* Fe3Co7 (C2/m): DFT-r2SCAN (remark: 74% if the elements aren't told apart) area fraction of the dominant facet family in the Wulff shape 27 %